DFT results

We ran PET-MAD-S 1.6 (machine-learned potential) on octalithium plumbate in R-3 and found that its unit cell volume (hexagonal axes) is 412.9 Å³ and its number of formula units Z is 3.
We ran r2SCAN on Ca5Al2Ge2N8 in Pbcn and found that its conventional cell volume is 914.6 Å³, its number of atoms in the cell is 68 and its volume per atom is 13.45 Å³.
We ran PBE on Li2NbTaO6 in R3 and found that its unit cell volume (hexagonal axes) is 346.3 Å³, its number of formula units Z is 3 and its volume per atom is 11.54 Å³.
We ran PBEsol on Mo3Re7 in P3m1 and found that its cell volume is 148.7 Å³ and its number of atoms in the cell is 10.
We ran PET-OMAD-S (machine-learned potential) on In4BSb2As3 in R3m and found that its cell volume V (hexagonal axes) is 831.9 Å³, its number of atoms in the cell is 30 and its volume per atom is 27.73 Å³.
When Cu2Sb-type dimanganese antimonide is calculated with PBE+D3, the volume of the unit cell is 94.26 Å³ and the number of atoms in the cell is 6.
We ran revPBE on chromite (FeCr2O4) and found that its conventional cell volume (56 atoms) is 603.7 Å³.
When antifluorite disodium telluride is calculated with MS2, the unit cell volume is 382.1 Å³ and the number of atoms in the cell is 12.
We ran LDA on corundum-type diindium trioxide and found that its unit cell volume (hexagonal axes) is 377.9 Å³, its number of formula units Z is 6 and its volume per atom is 12.60 Å³.
When ZnPbHg6S8 in Pm is calculated with PET-OMAD-S (machine-learned potential), the conventional cell volume is 405.9 Å³, the number of formula units Z is 1 and the volume per atom is 25.37 Å³.
When Ag4Mg5Tl in P4/mmm is calculated with r2SCAN, the volume of the unit cell (Z = 1) is 191.5 Å³.
We ran PBEsol on SrCo2As2 in I4/mmm and found that its cell volume is 177.9 Å³, its number of formula units Z is 2 and its volume per atom is 17.79 Å³.
When A7 elemental antimony is calculated with r2SCAN, the cell volume (hexagonal axes, 6 atoms) is 189.0 Å³.
When V5Mo in P-3m1 is calculated with HSE06 (remark: doubtful: it relaxed to a cell whose proportions differ from the given one's by over 8%), the unit-cell volume (Z = 1) is 80.58 Å³ and the volume per atom is 13.43 Å³.
When Ti3Co2Au3 in P-62m is calculated with r2SCAN, the cell volume V (Z = 1) is 120.5 Å³.
When NaBaSrPt in P3m1 is calculated with r2SCAN+rVV10, the unit cell volume is 168.2 Å³ and the number of formula units Z is 1.